r2SCAN gives Co<sub>4</sub>Nb<sub>3</sub>Ta [Pm] a unit cell volume of 113.2 Å³ and a number of formula units Z of 1. r²SCAN+rVV10 predicts that Br<sub>7</sub>MoTc [P-1] has a unit cell volume of 567.2 Å³ and a number of atoms in the cell of 18. HSE06 predicts that Ca2RuIrO6 [P21/c] has a unit cell volume of 225.8 Å³ and a number of formula units Z of 2. r2SCAN predicts that Co<sub>3</sub>Mn<sub>8</sub>Ni<sub>2</sub>Pd<sub>3</sub> [Pm-3m] has a unit cell volume (16 atoms) of 210.9 Å³. r2SCAN gives BiFTe [R-3m] a unit cell volume (hexagonal axes) of 477.2 Å³ and a number of formula units Z of 6. r²SCAN+U gives kieserite-type NiSeO<sub>4</sub>·H<sub>2</sub>O a unit cell volume of 373.3 Å³ and a number of atoms in the cell of 36. PBEsol gives GaO<sub>3</sub>Sc [C2/m] a unit cell volume (Z = 4) of 235.1 Å³. r2SCAN gives Pb<sub>2</sub>SbTe<sub>4</sub>Tl [Cmmm] a unit cell volume of 552.3 Å³ and a number of formula units Z of 2. r²SCAN+rVV10 predicts that HgSbSr [C2/m] has a unit cell volume of 351.8 Å³, a number of atoms in the cell of 12 and a volume per atom of 29.32 Å³. Stillinger-Weber (force field) predicts that Cd<sub>6</sub>S<sub>2</sub>Se<sub>3</sub>Te [Pm] has a unit cell volume of 331.9 Å³ and a number of atoms in the cell of 12. r2SCAN predicts that IrRu<sub>2</sub>W [P4/mmm] has a unit cell volume of 56.76 Å³ and a number of atoms in the cell of 4. PET-OMat-S (machine-learned potential) predicts that WRh2Co [Ama2] has a unit cell volume (Z = 4) of 216.7 Å³. PET-MAD-S 1.6 (machine-learned potential) predicts that AsFNb [Cmmm] has a unit cell volume of 206.1 Å³, a number of formula units Z of 4 and a volume per atom of 17.18 Å³. r2SCAN gives H<sub>6</sub>NaOsSc [F-43m] a unit cell volume of 310.0 Å³, a number of formula units Z of 4 and a volume per atom of 8.611 Å³. r2SCAN predicts that O<sub>6</sub>Sr<sub>2</sub>TiZr [Pmm2] has a unit cell volume of 132.9 Å³ and a number of atoms in the cell of 10. r²SCAN+D3(BJ) predicts that tin(IV) oxide [P-3m1] has a unit cell volume of 39.85 Å³ and a number of formula units Z of 1. r2SCAN predicts that O<sub>7</sub>Si<sub>2</sub>V<sub>2</sub> [Fd-3m] has a unit cell volume (88 atoms) of 759.3 Å³. PBE+D3 gives beta-LiPb a unit cell volume of 43.57 Å³ and a number of formula units Z of 1. PET-OMat-S (machine-learned potential) predicts that Y2NS [P63/mmc] has a unit cell volume of 143.4 Å³, a number of formula units Z of 2 and a volume per atom of 17.92 Å³. r²SCAN+D3(BJ)-ATM predicts that Hg<sub>2</sub>MgS<sub>2</sub>Se [P3m1] has a unit cell volume (12 atoms) of 308.6 Å³. r²SCAN+U gives RaBaFeMoO6 [F-43m] a unit cell volume of 551.2 Å³ and a number of formula units Z of 4. PET-MAD-S 1.6 (machine-learned potential) gives MgSe<sub>2</sub>Sn [R-3m] a unit cell volume (hexagonal axes, 12 atoms) of 288.7 Å³. HISS+SOC gives Hg3In3As2PSe3 [Cm] a unit cell volume (24 atoms) of 662.0 Å³. r2SCAN predicts that CoMoV<sub>2</sub> [P4/mmm] has a unit cell volume (4 atoms) of 52.64 Å³ and a volume per atom of 13.16 Å³.